- CuTi3C (Cmcm): r2SCAN meta-GGA CIE L* 73, CIE 1976 a* coordinate 3, b* 5, CIELAB chroma C* 6